Calculated properties

Within DFT (r2SCAN), Cu2MgSn3S8 (R-3m, No. 166) is found to have a mean energy of the filled sulfur 3p states measured from the valence band edge of -3.00 eV.

Ba3GeS5 (I4/mcm) was studied in r2SCAN+rVV10, where its mean energy of the filled sulfur 3p states measured from the valence band edge equals -2.06 eV.

Within r2SCAN+rVV10, Ba2LuInSe5 (Cmc2_1, No. 36) is found to have a mean energy of the filled indium 5s states measured from the valence band edge of -5.99 eV, a number of electrons in occupied 5p states per In atom of 1.6, a number of electrons in occupied 4p states per Se atom of 4.9 and a mean energy of the filled selenium 4p states measured from the valence band edge of -1.67 eV.

Within r2SCAN+rVV10, Cs2TeI2Br4 (I4/mmm, No. 139) is found to have a mean energy of the filled iodine 5p states measured from the valence band edge of -1.35 eV, a number of electrons in occupied 4p states per Br atom of 5.5 and a mean energy of the filled bromine 4p states measured from the valence band edge of -1.98 eV.

Within r2SCAN+rVV10, Ag5GaBr8 (I-4m2) is found to have a mean energy of the filled bromine 4p states measured from the valence band edge of -2.84 eV.

Within r2SCAN+U+rVV10, Tl2AgVCl6 (C2/m, No. 12) is found to have a mean energy of the filled vanadium 3d states measured from the valence band edge of -2.01 eV, a number of electrons in occupied 3p states per Cl atom of 5.5 and a mean energy of the filled chlorine 3p states measured from the valence band edge of -2.65 eV.

Within r2SCAN+rVV10, CsCeS2Cl (P2_1/m, No. 11) is found to have a mean energy of the filled sulfur 3p states measured from the valence band edge of -1.02 eV, a number of electrons in occupied 3p states per Cl atom of 5.5 and a mean energy of the filled chlorine 3p states measured from the valence band edge of -2.04 eV.

Within r2SCAN+rVV10, KTl2Pb2Br7 (Imm2, No. 44) is found to have a mean energy of the filled lead 6s states measured from the valence band edge of -6.84 eV, a number of electrons in occupied 6p states per Pb atom of 1.4, a number of electrons in occupied 4p states per Br atom of 5.4 and a mean energy of the filled bromine 4p states measured from the valence band edge of -1.93 eV.

Within DFT (r2SCAN), Na2CuAsS4 (I-4, No. 82) is found to have a mean energy of the filled sulfur 3p states measured from the valence band edge of -3.05 eV.

Within r2SCAN+rVV10, Tl2MgTe2 (Ibam, No. 72) is found to have a mean energy of the filled tellurium 5p states measured from the valence band edge of -1.75 eV.

Ba2CeSnS6 (P2_1/c, No. 14) was studied in r2SCAN+rVV10, where its mean energy of the filled tin 5s states measured from the valence band edge equals -7.91 eV, its number of electrons in occupied 5p states per Sn atom equals 2.0, its number of electrons in occupied 3p states per S atom equals 4.8 and its mean energy of the filled sulfur 3p states measured from the valence band edge equals -1.43 eV.

Cs3Ca2NpS6 (C2/m, No. 12) was studied in r2SCAN+rVV10, where its mean energy of the filled sulfur 3p states measured from the valence band edge equals -1.61 eV.